With PBEsol, we obtain for rhombohedral Ag₅Pd in R32 a volume of the conventional unit cell (hexagonal axes) of 292.8 Å³ and a number of atoms in the cell of 18.
Calculations on orthorhombic titanium orthosilicate in Pmma with PBE yield a volume of the conventional unit cell of 249.5 Å³, a number of atoms in the cell of 12 and a volume per atom of 20.79 Å³.
Calculations on monoclinic Sc₄SnGeSe₂ in P2/m with PBEsol yield a volume of the conventional unit cell of 168.9 Å³ and a number of formula units Z of 1.
With r2SCAN, we obtain for InGa3As4 in I-42m a volume of the conventional unit cell of 385.1 Å³, a number of atoms in the cell of 16 and a volume per atom of 24.07 Å³.